First-principles data

BaPd2AgIn4 [R-3m]
functional: r2SCAN
ΔH_f: -0.5 eV/atom

C17H12O4 [P-1]
functional: r2SCAN+rVV10
⟨V_Bader⟩(C): 9.7 Å³
⟨V_Bader⟩(H): 6.1 Å³
⟨V_Bader⟩(O): 16.2 Å³

ordered Mg1.5Zn3.5Ag [R-3m]
functional: r2SCAN
interband ε_2 at 3 eV: 10
interband ε_2 at 5 eV: 2.2

Ge2SbTe4 [P-1], point defect Se_Te (5-fold site), on 1 of 20 sublattice sites
functional: PBEsol
cell parameter a: 4.030 Å
length of lattice vector b: 7.052 Å
unit-cell parameter c: 8.195 Å
mean distance between the dopant and its 5 nearest neighbours: 2.903 Å
relative variation of the volume per atom: -0.970 %

Pt2HfSi [Cmcm]
functional: derived from the RPA on the volume (on r2SCAN's orbitals)
mass density ρ within the random phase approximation (RPA): 15.65 g cm⁻³

RbFe2S3 [Cmcm], at 300 kelvin
functional: r2SCAN
a-axis lattice thermal conductivity of a single 100 nm grain: 0.47 W/(m K)
lattice thermal conductivity along the b axis within a single 100 nm grain: 0.32 W/(m K)
lattice thermal conductivity along the c axis within a single 100 nm grain: 3.2 W/(m K)

GaTiTaO6 [P42nm]
functional: r2SCAN
r2SCAN band gap without spin-orbit coupling: 2.32 eV

SbAsTe3 [C2/m]
functional: phonons at Γ and the response to a field (r2SCAN+rVV10)
zero-frequency dielectric constant ε(0) given to AMSET: 99.6
effective polar optical phonon energy ħω_po: 15 meV

Ra2AcUO6 [Fm-3m]
functional: r2SCAN+U
electron effective mass m_n* (density of states): 0.43 m_0
effective density of states in the conduction band at 300 K: 7e+18 per cm³
gap to the next-higher conduction band in the same spin channel: 0.18 eV
hole density-of-states effective mass: 30 m_0
valence-band effective DOS at 300 K: 4.2e+21 per cm³
energy offset ΔE to the next same-spin valence band: 1.14 eV

CeIrSn [P-62m]
functional: r2SCAN
remark: metallic, and in good metals electrons carry most of the heat
B/G: 2.34
compressional wave velocity: 4.14 km/s
shear wave velocity: 2.16 km/s
Debye velocity: 2.41 km/s
Debye temp.: 257 K
glass limit of κ_lat: 0.60 W/(m K)

Pd5Ga3 [Cmmm]
functional: r2SCAN
width of the hyperbolic frequency range: 0.00 eV
absorptive part ε_2 of the interband dielectric function averaged from 800 to 2500 nm: 35

Sc2CoZn [P4/mmm], (110) surface
functional: r2SCAN
workfunction: 3.8 eV

ScPd2Au6 [C2/m]
functional: r2SCAN
CIELAB lightness: 78
redness (a*): 3
b* (CIELAB color): -1
C*: 3

glassy Se50As27Si23
functional: r2SCAN+rVV10
remark: a learned potential made the glass
density ρ: 3.74 g cm⁻³

CuAlTe2 [I-42d]
functional: HSE06+D3
magnetic moment per atom: 0.0 μ_B/atom

La2Au3Sb [Pmm2]
functional: r2SCAN
interband ε_2 at 0.5 eV: 41
interband ε_2 at 0.75 eV: 31
interband ε_2 at 1 eV: 26
interband ε_2 at 1.25 eV: 16
interband ε_2 at 1.5 eV: 15
interband ε_2 at 2 eV: 16